compound & space group & functional & absorption of a small sphere in water (400 to 700 nm) [μm²/μm³] & absorption of a small sphere in water (700 to 1350 nm) [μm²/μm³] \\
\hline
Pa$_{6}$C$_{5}$H & C2/m & r2SCAN meta-GGA & 14 & 5.9 \\
Co$_{2}$RuIr & I$\bar{4}$m2 & r2SCAN meta-GGA & 7.5 & 3.2 \\
BaMg$_{2}$Ag$_{2}$ & I4/mmm & r2SCAN meta-GGA & 32 & 4.1 \\
Sc$_{3}$Pd$_{2}$ & P4/mbm & r2SCAN meta-GGA & 23 & 5.4 \\
SrCoP & P4/nmm & r2SCAN+rVV10 & 30 & 9.7 \\
YPdGa5 & P4/mmm & r2SCAN meta-GGA & 13 & 4.6 \\
Ta$_{2}$NbW & P4/mmm & r2SCAN meta-GGA & 14 & 5.2 \\
Ni$_{3}$AuGe$_{6}$ & R$\bar{3}$m & r2SCAN meta-GGA & 12 & 4.1 \\
Lu$_{2}$Pd$_{2}$In & P4/mbm & r2SCAN meta-GGA & 21 & 5.2 \\
BaCa$_{2}$LaIn$_{4}$ & R$\bar{3}$m & r2SCAN meta-GGA & 22 & 6.4 \\
CdHoNi$_4$ & F$\bar{4}$3m & r2SCAN meta-GGA & 21 & 3.9 \\
PtZn$_{8}$Ga$_{2}$ & C2/m & r2SCAN meta-GGA & 8.4 & 2.3 \\
Th$_{2}$Cd$_{3}$Sn$_{3}$ & Pmmm & r2SCAN meta-GGA & 20 & 4.2 \\
GdPdAl & P-62m & r2SCAN meta-GGA & 19 & 6.4 \\
W3Si4 & I4/mmm & r2SCAN meta-GGA & 8.6 & 3.3 \\
CaTa$_{6}$C$_{3}$S$_{6}$ & C2/m & r2SCAN meta-GGA & 13 & 14 \\